Calculated properties

compound & space group & theory & result \\
\hline
In2Ga2S3Se & R3m & rev-vdW-DF2 & cell volume V (hexagonal axes) 601.2 Å³; number of formula units Z 3; volume per atom 25.05 Å³ \\
In$_{3}$GaN$_{4}$ & P3m1, #156 & r2SCAN+rVV10 & cell volume V 115.3 Å³; number of formula units Z 1; volume per atom 14.42 Å³ \\
hexagonal strontium manganite & P6$_{3}$/mmc, #194 & r2SCANh & cell volume V (Z = 4) 230.4 Å³; volume per atom 11.52 Å³ \\
InAlPSb & R3m & LDA & cell volume V (hexagonal axes) 317.9 Å³; number of formula units Z 3 \\
MgMn$_{2}$NbO$_{6}$ & P1, #1 & optPBE-vdW & cell volume V 111.2 Å³; number of formula units Z 1 \\
Al$_{3}$B$_{2}$As$_{5}$ & I$\bar{4}$m2, #119 & PET-MAD-S 1.6 (machine-learned potential) & cell volume V (Z = 2) 379.6 Å³ \\
MgAl$_{2}$SnSb$_{4}$ & I$\bar{4}$, #82 & r²SCAN & cell volume V (Z = 2) 510.4 Å³; volume per atom 31.90 Å³ \\
SrAg$_{2}$GaSn & I4mm, #107 & vdW-DF-cx & cell volume V (Z = 2) 233.1 Å³ \\
Co$_{2}$CuAl$_{3}$ & P4/mmm, #123 & r²SCAN & cell volume V (6 atoms) 70.70 Å³; volume per atom 11.78 Å³ \\
KRu$_{2}$As$_{2}$ & I4/mmm, #139 & r²SCAN & cell volume V (Z = 2) 215.8 Å³ \\
Na$_{3}$Cl$_{2}$Br & P$\bar{6}$m2, #187 & MACE-MPA-0 (machine-learned potential) & cell volume V (Z = 1) 150.5 Å³ \\
Ni$_{4}$Cu$_{5}$Al$_{3}$ & P3m1, #156 & MACE-MPA-0 (machine-learned potential) & cell volume V 143.0 Å³; number of formula units Z 1 \\
Pb$_{2}$BiNbO$_{6}$ & Amm2, #38 & r²SCAN & cell volume V 339.9 Å³; number of atoms in the cell 20 \\
Hf2CO & R-3m & LDA & cell volume V (hexagonal axes) 139.5 Å³; number of atoms in the cell 12 \\
Sr$_{16}$Zn$_{7}$SnP$_{16}$ & P1, #1 & HSEsol & cell volume V (Z = 1) 1016 Å³ \\
Zn$_{4}$PNCl$_{2}$ & I$\bar{4}$2m, #121 & r2SCAN+rVV10 & cell volume V (Z = 2) 296.3 Å³ \\